First-principles data

1. CuLa2Pd6 [C2/m]: r2SCAN volume of the unit cell 337.3 Å³, number of formula units Z 2